First-principles data

* Cu$_{3}$CsS$_{3}$ [Cmcm, #63]: r²SCAN total magnetic moment per atom 0.0 μ_B/atom
* MnGaGeO₅ [Pnnm]: r2SCAN+U total magnetic moment per atom 0.0 μ_B/atom
* CaMg2VF8 [Cmmm]: r2SCAN+U total magnetic moment per atom 0.2 μ_B/atom
* ZnPt$_{6}$Rh$_{2}$ [C2/m, #12]: r²SCAN total magnetic moment per atom 0.3 μ_B/atom
* Ni$_{7}$Pt$_{2}$Co$_{2}$ [C2/m, #12]: HSE06 total magnetic moment per atom 1.0 μ_B/atom
* CrO(PO4) [P4/n]: r2SCAN+U total magnetic moment per atom 0.1 μ_B/atom
* BaEuO$_{2}$H$_{2}$Cl$_{2}$ [P3m1, #156]: r²SCAN total magnetic moment per atom 0.9 μ_B/atom
* Hf$_{2}$MoS$_{6}$ [R$\bar{3}$, #148]: LDA (VWN) total magnetic moment per atom 0.2 μ_B/atom
* cesium cobalt trichloride [P6$_{3}$/mmc, #194]: r2SCAN+U+rVV10 total magnetic moment per atom 0.0 μ_B/atom
* Yb$_{2}$C$_{3}$N$_{6}$ [R$\bar{3}$c, #167]: r²SCAN total magnetic moment per atom 0.2 μ_B/atom
* Pt$_{2}$Gd [Fd$\bar{3}$m, #227]: PBE0 (remark: in its own antiferromagnetic order) total magnetic moment per atom 0.0 μ_B/atom; vs experimental value: saturation moment per atom = 2.26 μB
* V2IrNi2Si4 [P3m1], +2% uniaxial strain along [0001], other dimensions held: GGA-PBEsol total magnetic moment per atom 0.2 μ_B/atom
* Rb3Ac2USe6 [C2/m]: r2SCAN+rVV10 total magnetic moment per atom 0.2 μ_B/atom
* CdCuCs$_{2}$Br$_{6}$ [I4/mmm, #139]: r2SCAN+U+rVV10 total magnetic moment per atom 0.0 μ_B/atom
* SnSiSeS [P2$_{1}$/m, #11]: r2SCAN+rVV10 total magnetic moment per atom 0.0 μ_B/atom
* CoFe$_{3}$Y$_{2}$Si$_{4}$ [P$\bar{4}$m2, #115]: r²SCAN total magnetic moment per atom 0.5 μ_B/atom